rutile SnO2, (Zn_Sn + Sb_Sn) complex / HSE06 / defect magnetic moment μ in the q = +2 state: 3 μB / defect magnetic moment μ in the q = +1 state: 2 μB / defect magnetic moment μ in the q = 0 state: 1 μB / defect magnetic moment μ in the q = -1 state: 0 μB
Mn4AuSiC2 (P-6m2, hexagonal) / r2SCAN / Mn–C nearest-neighbor distance: 1.97 Å / Mn–Si nearest-neighbor distance: 2.52 Å / Mn–Au nearest-neighbor distance: 2.78 Å
palladium ruthenium fluoride Pd2RuF8 (C2/m, monoclinic) / r2SCAN / elastic tensor component C46: 0.7 GPa
C15H16F3NO4 (P-1, triclinic) / r²SCAN+rVV10 / convex hull distance ΔE_hull: 239 meV/atom / crystal binding energy relative to isolated atoms: 4.85 eV atom⁻¹ / ρ: 1.54 g/cm^3